Calculations on BaFe2Si2 in I4/mmm with r2SCAN with spin–orbit coupling yield a magnetocrystalline anisotropy K of 0.60 MJ/m³ and an E_MAE of 0.19 meV per magnetic atom. Calculations on rhombohedral PbSrTl₂Br₆ in R3, No. 146 with r2SCAN yield a frequency of the lowest Γ-point optical mode (negative values denote imaginary frequencies) of 30.25 cm-1, a mean clamped-ion dielectric constant of 3.632, an orientationally averaged refractive index in the long-wavelength limit of 1.906 and a birefringence (n_e − n_o) of -0.040. Calculations on electrons in GaAlN2 in Pmc21 with PBEsol on HSE06 bands yield a charge-carrier drift mobility μ at a temperature of 300 K of 930 cm²/Vs, a weighted carrier mobility at 300 K of 130 cm²/Vs, a D(300 K) of 24 cm²/s, a momentum relaxation time at 300 K of 140 fs, an acoustic-mode share of the electrical resistance to the nearest 5 per cent of 30 and a conductivity mass (300 K) of 0.27 m_0. Calculations on KLiBi2F8 in P-1 with r2SCAN yield a d_NN(Li–F) of 1.83 Å, a d_NN(Bi–F) of 2.20 Å and a d_NN(K–F) of 2.61 Å. Calculations on the (010) face of monoclinic BiSn₂Au₃ in P2₁/m, No. 11 (thickness t = 8.4 Å) with r2SCAN yield a γ_surf of 0.54 J/m2. With r2SCAN, we obtain for Pd9Ge2Bi in P4/mmm a nearest-neighbour Pd–Pd distance of 2.73 Å, a d_NN(Pd–Ge) of 2.74 Å and a d_NN(Pd–Bi) of 2.82 Å. Calculations on tetragonal CuRhMnMg in I4̄m2, No. 119 with r2SCAN yield a 450 nm reflectance of 58 %, a 550 nm reflectance of 57 %, a 633 nm reflectance of 62 % and a 650 nm reflectance of 62 %. With HSE06, we obtain for the complex formed by a zirconium vacancy defect and a substitutional niobium impurity at the zirconium site (v_{Zr}–Nb_{Zr}) in monoclinic zirconium dioxide in P2₁/c, No. 14 an ε(3-/4-) − E_v of 4.65 eV and an E_c − ε(3-/4-) of 0.55 eV. Calculations on tetragonal GaAgMg₂ in P4/mmm, No. 123 with r2SCAN yield a silver 4d occupation number per atom of 9.9, an Ag 4d-band center vs. E_F (occupied states) of -5.51 eV, a gallium 4s occupation number per atom of 1.6, a Ga 4s-band center vs. E_F (occupied states) of -6.10 eV, a gallium 4p occupation number per atom of 3.0 and a Ga 4p-band center vs. E_F (occupied states) of -2.96 eV. Calculations on orthorhombic TiFeK₂O₄ in Pca2₁, No. 29 with r2SCAN+U yield an average volume per atom of 16.0 Å3/atom. Calculations on triclinic VSO₄F in P1̄, No. 2 with r2SCAN+U yield an E_above_hull of 0.0 meV/atom and a density of 3.24 g/cm^3. Calculations on LiYP4O12 in C2/c with r2SCAN yield a K/G of 1.60, a longitudinal speed of sound of 5.97 km/s, a shear sound velocity of 3.48 km/s, an average acoustic velocity of 3.86 km/s, a Debye temperature of 498 K and a κ_ph,min of 1.4 W/(m·K). With r2SCAN, we obtain for orthorhombic RhFeGe₂ in Pmc2₁, No. 26 a ΔH_f of -0.23 eV/atom. Calculations on the complex formed by a hydrogen interstitial and a substitutional silicon impurity at the lanthanum site (Hᵢ–Si_{La}) in hexagonal lanthana with r2SCAN yield a binding energy of the complex for Si_{La}⁺ + Hᵢ⁺ -> (Si_{La}–Hᵢ)²⁺ (energy released on pairing) of 0.81 eV, a binding energy of the complex for Si_{La}⁺ + Hᵢ⁻ -> (Si_{La}–Hᵢ)⁰ (energy released on pairing) of 0.38 eV and a binding energy of the complex for Si_{La}⁻ + Hᵢ⁻ -> (Si_{La}–Hᵢ)²⁻ (energy released on pairing) of 0.24 eV. Calculations on tetragonal Mn₂Cu₁₀Sb₄S₁₃ in I4̄2m, No. 121 with r2SCAN yield a mean local plus induced spin moment per Mn atom of 4.92 μ_B. Calculations on monoclinic Pd₃NiCr in C2/c, No. 15 with r2SCAN yield a main component V_zz of the EFG tensor at Cr of 1.06 ×10²¹ V/m², a η_Q(Cr) of 0.11, a Cr quadrupolar coupling magnitude of 3.83 MHz, a position of the highest-frequency peak in the chromium NQR spectrum of 1.92 MHz, a main component V_zz of the EFG tensor at Ni of 1.13 ×10²¹ V/m² and a η_Q(Ni) of 0.47. With r2SCAN, we obtain for Sr2CaPaO6 in P21/c an average volume per atom of 15.7 Å3/atom. With r2SCAN+U, we obtain for monoclinic Nb₂Pd₃Ni₃Li₄O₁₆ in C2/m, No. 12 a compression modulus of 143 GPa. With r2SCAN, we obtain for LiAc3Ti2O9 in P-3m1 a m*_DOS (electrons) of 2.2 m_0, an effective density of states at the conduction band edge at 300 K of 8.4e+19 per cm³, an energy separation to the next conduction band of 0.05 eV, a hole effective mass of 1.8 m_0, a hole DOS mass m_dh of 3.4 m_0 and a N_V (300 K) of 1.6e+20 per cm³. With r2SCAN, we obtain for hexagonal CrBeNd₃S₇ in P6₃, No. 173 (300 K) a phononic part of the thermal conductivity of 2.6 W/(m·K), a κ_L (isotopically pure) of 2.6 W/(m·K), a lattice thermal conductivity at a grain size of 100 nm of 1.7 W/(m·K), a lattice thermal diffusivity of 1.5 mm²/s, a constant-volume volumetric heat capacity ρc_v of 1.72 MJ/(m³ K) and an anharmonic linewidth/frequency (heat-capacity-weighted, %) of 1.5. With SevenNet-0 (machine-learned potential), we obtain for LaCdIn5 in P4/mmm an average volume per atom of 27.5 Å3/atom. With r2SCAN+rVV10, we obtain for elpasolite ScNaCs₂Br₆ a m*_DOS (electrons) of 11 m_0, an effective density of states at the conduction band edge at 300 K of 9.3e+20 per cm³, an energy separation to the next conduction band of 0.00 eV, a hole effective mass of 1.7 m_0, a hole DOS mass m_dh of 6.6 m_0 and a N_V (300 K) of 4.3e+20 per cm³. Calculations on Cs2LiY(BH4)6 in Fm-3 with r2SCAN shifted to the HSE06 gap yield a direct absorption onset at α = 10 μm⁻¹ of 6.44 eV, an optical absorption coefficient for vertical transitions at a wavelength of 589 nm of 0.00 per μm and a theoretical maximum power conversion efficiency of a 0.5 μm thick solar cell from direct absorption of 0.0 %. Calculations on triclinic In₉Al₃Ru₄ in P1, No. 1 with PBEsol yield a computed energy gap of 0.00 eV. Calculations on Ba2Pb in Pnma with r2SCAN with spin–orbit coupling (remark: The undoped crystal's own electrons and holes change the coefficient by 10 μV/K or more up to 10¹⁸ per cm³ at 300 K, up to 10¹⁹ at 600 K and up to 10²⁰ at 900 K, and the second set's often at heavier doping and lower temperature too. Those values, of which some even have their sign reversed, hang on the gap, and on giving electrons and holes the same relaxation time. r2SCAN usually makes a gap too narrow) yield a Seebeck coefficient at zero doping and 300 K with 1/τ(E) ∝ DOS(E) of -174 μV K⁻¹, a Seebeck coefficient at zero doping and 600 K with 1/τ(E) ∝ DOS(E) of -129 μV K⁻¹ and a Seebeck coefficient at zero doping and 900 K with 1/τ(E) ∝ DOS(E) of -107 μV K⁻¹. Calculations on tetragonal W₅Ge₃ in I4/mcm, No. 140 with r2SCAN yield a G of 97 GPa and a Young's modulus E of 258 GPa. With r2SCAN, we obtain for Cr2TaO6 in P-31m a mean local plus induced spin moment per Cr atom of 2.5 μ_B. With r2SCAN, we obtain for AgVS2 in P-6m2 a m*_DOS (electrons) of 1.1 m_0, an effective density of states at the conduction band edge at 300 K of 2.8e+19 per cm³, an energy difference from the first conduction band to the next with the same spin of 0.84 eV, a hole effective mass of 1.7 m_0, a hole DOS mass m_dh of 5.1 m_0 and a N_V (300 K) of 2.9e+20 per cm³. With SevenNet-l3i5+D3(BJ) (machine-learned potential), we obtain for cubic calcium scandate (CaSc₂O₄) in Fd3̄m, No. 227 a ΔH_f of -3.48 eV/atom. With r2SCAN, we obtain for CoC2N4H2 in Pnnm a compression modulus of 35 GPa. With r2SCAN+rVV10, we obtain for 2H-lead(II) iodide (300 K) an a-axis lattice thermal conductivity of a single 100 nm grain of 0.82 W/(m·K), a single-grain lattice thermal conductivity κ_l (b axis, 100 nm grain) of 0.82 W/(m·K) and an intragrain lattice thermal conductivity along c for a grain size of 100 nm of 0.37 W/(m·K). Calculations on Ru4CuAl5 in P4/mmm with r2SCAN yield a d_NN(Ru–Al) of 2.50 Å and a d_NN(Cu–Al) of 2.61 Å.